DFT results

DFT (r2SCAN) gives NbTiMg2N4 (P2/m, no. 10) a unit cell volume (8 atoms) of 80.96 Å³ and a volume per atom of 10.12 Å³.
r2SCAN+rVV10 predicts that C13H10N2O8 (P-1) has a unit cell volume of 605.9 Å³ and a number of formula units Z of 2.
hybrid DFT (HSE06) predicts that PbTlBaH (P3m1, no. 156) has a unit cell volume (4 atoms) of 114.1 Å³.
DFT (PBEsol) gives TiHfO4 (Pmmn, no. 59) a unit cell volume of 122.9 Å³ and a number of atoms in the cell of 12.
BEEF-vdW predicts that Nb5TaC3S6 (Cm, no. 8) has a unit cell volume of 508.0 Å³, a number of atoms in the cell of 30 and a volume per atom of 16.93 Å³.
rev-vdW-DF2 gives LaTeI (Pmmn, no. 59) a unit cell volume of 255.8 Å³ and a number of formula units Z of 2.
DFT (r2SCAN) predicts that Au22Cu6K7 (C2/m, no. 12) has a unit cell volume of 1476 Å³ and a number of formula units Z of 2.
SevenNet-l3i5 (machine-learned potential) gives K2CoI4 (P21/m) a unit cell volume (14 atoms) of 605.6 Å³.
vdW-DF2 predicts that C40 VSi2 (P6422) has a unit cell volume of 121.3 Å³ and a number of formula units Z of 3.
DFT (PBEsol) gives PbCoNa2O4 (C2/m, no. 12) a unit cell volume (Z = 2) of 195.4 Å³.
DFT (PBEsol) gives Ag8Au (I4/mmm, no. 139) a unit cell volume of 300.3 Å³, a number of atoms in the cell of 18 and a volume per atom of 16.68 Å³.
r2SCAN+rVV10 predicts that L21 GaTiNi2 has a unit cell volume (16 atoms) of 196.6 Å³.
PET-OMAD-S (machine-learned potential) gives SbGa2Al4P7 (Imm2, no. 44) a unit cell volume of 601.1 Å³ and a number of formula units Z of 2.
PBE0 gives Al2CS (P-4m2, no. 115) a unit cell volume (Z = 1) of 60.43 Å³ and a volume per atom of 15.11 Å³.
DFT (r2SCAN) predicts that In2AsSe (P4/mmm) has a unit cell volume (4 atoms) of 94.92 Å³ and a volume per atom of 23.73 Å³.
vdW-DF-cx gives MgGeP2 (I-42d) a unit cell volume (Z = 4) of 363.9 Å³ and a volume per atom of 22.74 Å³.
GFN1-xTB (tight binding) predicts that ZrSi2N4 (I-42d) has a unit cell volume (Z = 4) of 317.2 Å³.
DFT (PBE) gives Cd4S2SeTe (P3m1, no. 156) a unit cell volume of 235.3 Å³ and a number of atoms in the cell of 8.
LAK predicts that Nb2TiHfN4 (P2/m, no. 10) has a unit cell volume of 87.50 Å³ and a number of formula units Z of 1.
DFT (r2SCAN) predicts that Nb2Mo2CN3 (Pmm2, no. 25) has a unit cell volume of 84.09 Å³ and a number of atoms in the cell of 8.
DFT (r2SCAN) gives Al2CaTe4 (I422, no. 97) a unit cell volume (Z = 2) of 449.6 Å³.
r2SCAN+U+rVV10 gives MoO3 (P63/m, no. 176) a unit cell volume of 359.0 Å³ and a number of formula units Z of 6.
LAK gives IrO2 (P42/mnm, no. 136) a unit cell volume (6 atoms) of 66.32 Å³.
r2SCAN+rVV10 gives C3Sb5As (P-3) a unit cell volume (72 atoms) of 1627 Å³.